Crystal; Theory; Result
hexagonal Zr5Si3(0001)/rhombohedral TlBiS2(0001) interface; r2SCAN+rVV10; shortest distance across 2.47 Å
cubic TaIr3(100)/cubic TaRuSb(100) interface; r2SCAN+rVV10; "shortest distance across 2.53 Å; interface dipole 0.93 eV"
cubic La2Sn2O7(100)/hexagonal GaN(11-20) interface; r2SCAN+rVV10; shortest distance across 1.87 Å
Pm-3m TiRe(111) on P42/n Ag4SiO4(101); r2SCAN+rVV10; "shortest distance across 1.91 Å; interface dipole -1.21 eV"
cubic LaMg(100)/TiO2(100) (P4_2/mnm) interface; r2SCAN+rVV10; "shortest distance across 2.22 Å; interface dipole -2.93 eV"
hexagonal Be(10-10)/tetragonal CuBS2(110) interface; r2SCAN+rVV10; "shortest distance across 2.07 Å; interface dipole 0.137 eV"
tetragonal Nb4O5(101)/cubic ThO2(111) interface; r2SCAN+rVV10; "shortest distance across 2.07 Å; interface dipole 0.62 eV"
cubic Nb3Ge(110)/cubic CdTe(110) interface; r2SCAN+rVV10; "shortest distance across 2.75 Å; interface dipole -0.60 eV"
cubic ThN(100)/cubic AlAs(100) interface; r2SCAN+rVV10; "shortest distance across 1.97 Å; interface dipole -2.02 eV"
tetragonal Sr2Nb5O9(001)/orthorhombic LaYO3(100) interface; r2SCAN+rVV10; "shortest distance across 2.02 Å; interface dipole 0.35 eV"
cubic Au(111)/orthorhombic Ag2SiO3(010) interface; r2SCAN+rVV10; "shortest distance across 2.22 Å; interface dipole -0.0693 eV"
Fm-3m Ag(110) on C2/c LaNbO4(010); r2SCAN+rVV10; "shortest distance across 2.34 Å; interface dipole 0.628 eV"
tetragonal TiAl3(112)/rhombohedral Sr2NI(10-14) interface; r2SCAN+rVV10; "shortest distance across 1.85 Å; interface dipole 1.88 eV"
R-3m As(0001) on P63/mmc MoSe2(0001); r2SCAN+rVV10; "shortest distance across 3.49 Å; interface dipole 0.135 eV"
Fm-3m Al(100) on Pm-3m CsCl(110); r2SCAN+rVV10; "shortest distance across 2.52 Å; interface dipole 1.85 eV"
cubic Li(100)/hexagonal KSnAs(10-10) interface; r2SCAN+rVV10; "shortest distance across 2.55 Å; interface dipole 0.49 eV"